Calculations on cubic Pt7Mn [Fm-3m] with DFT (LDA) (remark: not the ground state) yield a total magnetic moment per formula unit of 4.87 μB.
Calculations on cubic Cd12Mg3CaTe16 [I-43m] with HSEsol yield a net moment per formula unit of 0.00 μB.